Computed values

A neutral Ga vacancy in In3GaO6 [R-3] (site 3a at 0 0 0, Ga-rich) was studied in r2SCAN, where its formation energy before relaxation equals 11.09 eV and its change in total magnetic moment equals 1 μ_B.